With r2SCAN, we obtain for VSn2TaO8 (Immm) (remark: another spin order may be lower) a magnetic moment of 2.00 μB/formula unit.

Calculations on EuNi2Ru2B4 (P-4) with PBE yield a total magnetic moment of 6.60 μB per formula unit.

Calculations on LiTlBaMg(PO4)2(SO4) (P-3) with r2SCAN+rVV10 yield a total spin moment of 0.00 μB per formula unit.

With r2SCAN, we obtain for Fe₄NiP (C2/m) a total magnetic moment of 10.87 μB per formula unit.

With PBE, we obtain for YFe₂Al₁₀ (Cmcm) a net magnetic moment of 0.00 μB/formula unit.

With r2SCAN+rVV10, we obtain for RhZrTe4 (C2/m) a total spin moment of 0.00 μB per formula unit.

With LDA, we obtain for CaLaCo₄As₄ (P4/mmm) a total magnetic moment of 3.01 μB per formula unit.

With r2SCAN, we obtain for TaNiPt2 (Pmmn) a total magnetic moment of 0.00 μB per formula unit.

Calculations on AgNbO₃ (Cmcm) with r2SCAN yield a magnetic moment of 0.00 μB/formula unit.

Calculations on Ag16In15SbSe16S16 (C2) with HSEsol yield a magnetic moment of 0.00 μB/formula unit.

With r2SCAN+rVV10, we obtain for FeCoNi (I4mm) a magnetic moment of 5.27 μB/formula unit.

Calculations on Li₂La₂Pr₄Ga (I4mm) with r2SCAN (remark: 4f moments left out) yield a magnetic moment of 0.00 μB/formula unit.

Calculations on ScTiAs (I4/mmm) with r2SCAN yield a magnetic moment per formula unit of 0.00 μB.

With r2SCAN, we obtain for Ti3TaFe2NiIrAs4 (P2221) a total spin moment of 0.00 μB/formula unit.

Calculations on Fe3Ni3O8 (R-3m) with PBEsol (remark: doubtful; other calculations of this phase find no net moment) yield a total spin moment of 6.00 μB per formula unit.

Calculations on α-WO₃ (P4/nmm) with r2SCAN yield a total magnetic moment of 0.00 μB/formula unit.

With r2SCAN+rVV10, we obtain for Ni₂TeO₆ (P-31m) (remark: the magnetic order is undecided) a net moment per formula unit of 0.00 μB.

Calculations on AgCuF₆ (R-3) with r2SCAN+rVV10 yield a total magnetic moment of 0.00 μB/formula unit.

With r2SCAN+D4, we obtain for SeBr₂ (Pnn2) a magnetic moment per formula unit of 0.00 μB.

With r2SCAN, we obtain for K2Hg6S7 (P-421m) a magnetic moment of 0.00 μB per formula unit.

With r2SCAN+SOC, we obtain for U2N3 (P-3m1) a magnetic moment of 2.73 μB/formula unit.

With r2SCAN, we obtain for CaSb₂O₄ (P4₂/mbc) a net magnetic moment of 0.00 μB per formula unit.

Calculations on Ti₃Ir₃Al₂ (R3m) with r2SCAN yield a magnetic moment per formula unit of 0.00 μB.

Calculations on Zr₂Ir (Pnma) with r2SCAN yield a net magnetic moment of 0.00 μB per formula unit.

With r2SCANh, we obtain for Ba2ZrTiO6 (P4/mmm) a total magnetic moment of 0.00 μB per formula unit.

With r2SCAN, we obtain for Y₂Rh₂Ge (C2/c) a total magnetic moment of 0.00 μB per formula unit.

Calculations on KCo4S4 (Cmmm) with r2SCAN yield a total magnetic moment of 5.00 μB/formula unit.

Calculations on SnRu2Se2Cl4 (C2/m) with r2SCAN yield a magnetic moment of 0.00 μB/formula unit.

With PBEsol, we obtain for SrCa₂SiO₅ (I4/mcm) a magnetic moment per formula unit of 0.00 μB.

With PBE, we obtain for TaWCrN₃ (P-6) (remark: another spin order may be lower) a total magnetic moment of 2.12 μB per formula unit.

With r2SCAN, we obtain for LuTiO₃Cl (C2/m) a magnetic moment per formula unit of 0.00 μB.

Calculations on Rb₄(O₂)₃ (P1) with r2SCAN yield a net moment m per formula unit of 1.0 Bohr magnetons.